Calculated properties

MgNi2O5 (Cmcm) (ferromagnetic (110) planes stacked antiferromagnetically) was studied in hybrid DFT (HSE06), where its calculated band gap equals 0.0 eV.
Within SCAN, Cs3In3As2 (R-3m) is found to have a calculated band gap of 0.0 eV.
Ca6Rh2Pt (Immm) was studied in DFT (r2SCAN), where its calculated band gap equals 0.0 eV.
Within hybrid DFT (HSE06), MgTa2N4 (Cmcm) is found to have a calculated band gap of 1.3 eV.
Within r2SCAN+rVV10, Ag2CdSnSe3S (Cm) is found to have a calculated band gap of 0.2 eV.
MoIr (P4/mmm) was studied in r2SCAN+rVV10, where its calculated band gap equals 0.0 eV. In the lab, MoIr (Pmma) shows a band gap of 0 eV (a metal, no gap).
CsF4 (P21/c) was studied in hybrid DFT (HSE06), where its calculated band gap equals 4.1 eV.
Within GW (G0W0 from r2SCAN), ZnGe2(NH3)2(CH3)2S4 (I212121) (start: r²SCAN) is found to have a calculated band gap of 5.5 eV.
Within DFT (r2SCAN), Ta5Mo4Zn (P4/mmm) is found to have a calculated band gap of 0.0 eV.
In(OH)3 (R-3) was studied in DFT (r2SCAN), where its calculated band gap equals 3.6 eV. When In(OH)3 (Im-3) is measured, the band gap is 5.15 eV.
Within hybrid DFT (HSE06), Ca2HfSe4 (Pbam) is found to have a calculated band gap of 1.8 eV.
A random substitutional alloy of BeTeSe (63.1% Se) (F-43m) was studied in hybrid DFT (HSE06), where its calculated band gap equals 3.0 eV.
Within hybrid DFT (HSE06), PbCdSe2 (I-42d) is found to have a calculated band gap of 1.9 eV.
Within DFT-PBEsol, WNi4Al3 (I4/mmm) (-2% axial strain in the [001] direction) is found to have a calculated band gap of 0.0 eV.
NaCaTmF6 (P3) was studied in hybrid DFT (HSE06) (remark: 4f levels left out), where its calculated band gap equals 9.9 eV.
Within DFT (r2SCAN), Li3BaMnN3 (R-3) is found to have a calculated band gap of 1.1 eV.
Within hybrid DFT (HSE06), MgTaZn (P4/nmm) is found to have a calculated band gap of 0.0 eV.
SrHfO3 (P6_3mc) (at p = 15 GPa) was studied in HSEsol, where its calculated band gap equals 3.8 eV. Measurements on SrHfO3 (cubic perovskite, Pm-3m) at ambient pressure find a band gap of 6.1 eV.
CoPt4Cu3 (P3m1) was studied in DFT-PBEsol, where its calculated band gap equals 0.0 eV.
Within hybrid DFT (HSE06), In3AsSb2 (P3m1) (lattice parameters set to In3PSb2 values) is found to have a calculated band gap of 0.0 eV.
Within hybrid DFT (HSE06), Ca4AsPF2 (Pmm2) is found to have a calculated band gap of 1.7 eV.
ZnB2O4 (C2/c) was studied in hybrid DFT (HSE06), where its calculated band gap equals 6.5 eV.
ordered In0.25Ga0.75Y (P4/mmm) was studied in hybrid DFT (HSE06), where its calculated band gap equals 0.0 eV.
La2NI2F (Ibam) was studied in r2SCAN+rVV10, where its calculated band gap equals 3.0 eV.